Calculated properties

## C2 La1 Mn2 Tm1 in P-4m2
r²SCAN results
remark: not an altermagnet
transport spin polarization for the optimal current direction: 0.00 %
maximum altermagnetic spin splitting: 0.00 eV
avg. altermagnetic splitting ΔE_avg: 0.000 eV